Calculated properties

1. K2TaNbO6 (P4/mmm, #123): LDA unit cell volume 123.6 Å³, number of formula units Z 1
2. GaAl3P3As (Pmm2, #25): r2SCAN+D4 unit cell volume 166.7 Å³, number of atoms in the cell 8, volume per atom 20.84 Å³
3. NaGaTe2 (Cccm, #66): r2SCAN unit cell volume 511.2 Å³, number of formula units Z 4
4. Si3GeTe4I4 (P1): PET-MAD-S 1.6+D3(BJ) (machine-learned potential) unit cell volume 428.4 Å³, number of atoms in the cell 12
5. KCaGd2Y3O5Cl6 (Cm): r2SCAN unit cell volume 835.6 Å³, number of formula units Z 2
6. Nb3MoSeS7 (R3m, #160): r2SCAN+rVV10 unit cell volume (hexagonal axes, Z = 3) 703.4 Å³
7. Ba3CaGe2O8 (P-3m1, #164): r2SCAN unit cell volume 226.2 Å³, number of atoms in the cell 14
8. Am (I4/mmm): PBEsol (remark: doubtful) unit cell volume (2 atoms) 46.32 Å³, volume per atom 23.16 Å³
9. Na2ScPaS4 (P2/m, #10): r2SCAN unit cell volume (8 atoms) 172.7 Å³
10. Sr2NCl (Fd-3m, #227): HSE06 unit cell volume 1465 Å³, number of formula units Z 16, volume per atom 22.89 Å³
11. Ti4ZrN5 (R-3m, #166): PBEsol unit cell volume (hexagonal axes) 293.6 Å³, number of formula units Z 3
12. Mg2STe (P3m1): PBE unit cell volume 113.3 Å³, number of formula units Z 1, volume per atom 28.33 Å³
13. Ba2Co2O5 (Ima2): r2SCAN+U unit cell volume 537.8 Å³, number of atoms in the cell 36, volume per atom 14.94 Å³
14. Ba6SiGeO2 (I-42m, #121): SG4 unit cell volume 591.1 Å³, number of atoms in the cell 20
15. La2SnO5 (Pbam): HISS unit cell volume 214.1 Å³, number of atoms in the cell 16, volume per atom 13.38 Å³
16. Rb2MgZnF6 (P4/mmm, #123): r2SCAN unit cell volume 136.3 Å³, number of formula units Z 1
17. La2Ag5Al5 (Pmmm, #47): r2SCAN unit cell volume 240.0 Å³, number of atoms in the cell 12, volume per atom 20.00 Å³
18. Pt5Cu2Al7 (Cmmm): PET-OMat-S (machine-learned potential) unit cell volume (28 atoms) 401.8 Å³, volume per atom 14.35 Å³
19. CuAgI2 (P-4m2): GFN1-xTB (tight binding) unit cell volume 130.6 Å³, number of formula units Z 1
20. HfTa2CN2 (P-3m1): PBEsol unit cell volume (6 atoms) 65.64 Å³, volume per atom 10.94 Å³
21. Mg3La3Sc3CdIn2 (Imm2, #44): SG4 unit cell volume (Z = 2) 618.2 Å³
22. bcc Cs: PBEsol unit cell volume (2 atoms) 216.9 Å³
23. Hg2OS (P1): r2SCAN+rVV10 unit cell volume 1347 Å³, number of atoms in the cell 64
24. SrIBr (Pnma, #62): vdW-DF3-opt2 unit cell volume 391.4 Å³, number of atoms in the cell 12